Computed values

* CoC8O4F4·4H2O in P-1: HSE calculated minimum direct band gap 4.05 eV
* trigonal CsDyMgCl$_{6}$ in P312: HSE (remark: 4f levels left out) calculated minimum direct band gap 6.77 eV
* claudetite (As2O3) in P21/c: HSE calculated minimum direct band gap 4.21 eV, calculated electronic band gap E$_{g}$ with SOC included 3.97 eV [experiment: band gap = 4.0 eV (monoclinic)]
* LiMnGe2O6 in C2/c: HSE calculated minimum direct band gap 3.56 eV
* tetragonal DyErO$_{2}$Br$_{2}$ in P4mm: HSE (remark: 4f levels left out) calculated minimum direct band gap 5.56 eV
* monoclinic Li$_{3}$CuFe$_{2}$O$_{6}$ in C2/m: HSE calculated minimum direct band gap 2.11 eV
* Fr2TaI6 in I4/mmm: HSE calculated minimum direct band gap 0.85 eV
* inverse spinel CuFe2O4 in Imma: HSE calculated minimum direct band gap 2.65 eV
* monoclinic K$_{2}$InPuBr$_{6}$ in P2$_{1}$/c: HSE calculated minimum direct band gap 2.66 eV
* tetragonal CaSi$_{2}$S$_{5}$ in I-42d: HSE calculated minimum direct band gap 3.51 eV
* triclinic PdSi$_{4}$P$_{4}$ in P1: HSE calculated minimum direct band gap 0.72 eV, calculated electronic band gap E$_{g}$ with SOC included 0.27 eV, calculated smallest same-k valence-to-conduction gap with SOC 0.71 eV
* rhombohedral ScWN$_{3}$ in R3c: r²SCAN calculated minimum direct band gap 1.86 eV